{"compound": "InP0.8125As0.1875–In0.875Al0.125As0.25P0.75 heterointerface grown on InP(110)", "method": "HSE06 + SOC", "barrier height for electrons going from the first layer to the second layer [eV]": 0.106, "barrier height for holes going from the first layer to the second layer [eV]": 0.061, "computed energy gap of the first layer [eV]": 1.180, "computed energy gap of the second layer [eV]": 1.348}